Computed values

La4PtZn3 (P4/mmm, No. 123) by DFT-r2SCAN => interband ε2 (0.5 eV) 51, interband ε2 (0.75 eV) 49, interband ε2 (1 eV) 42, interband ε2 (1.25 eV) 25, interband ε2 (1.5 eV) 22, interband ε2 (2 eV) 20
RbIO3(11-20)/CuGaS2(110) heterointerface, lattice match 2 by r²SCAN+rVV10 with HSE06 band edges => valence offset (film less substrate) -1.89 eV, conduction offset (film less substrate) -0.484 eV
RbPrSeS (R3m) by r²SCAN+rVV10 => electron effective mass 0.55 m_e
L1₁-ordered PtCu by DFT-PBEsol => density of states within about 0.4 eV of the Fermi level 0.523 states/eV per atom
Zr5NbRh4 (P4/mmm, No. 123) by DFT-r2SCAN => volume 18 Å³/atom
BaS3 (P-421m, No. 113), free carriers (electrons) by HSE06 + spin-orbit coupling => Seebeck coefficient at 600 K (doping 1e+18 per cm³) -596 μV/K, Seebeck coefficient at 600 K (doping 1e+19 per cm³) -399 μV/K, Seebeck coefficient at 600 K (doping 1e+20 per cm³) -211 μV/K, Seebeck coefficient at 600 K (doping 1e+21 per cm³) -84 μV/K
Sc4Ru2ZnAl (P4/mmm, No. 123) by DFT-r2SCAN => formation energy -0.5 eV/atom
ZrCu2Al2 (I4/mmm, No. 139) by DFT-r2SCAN => volume 16 Å³/atom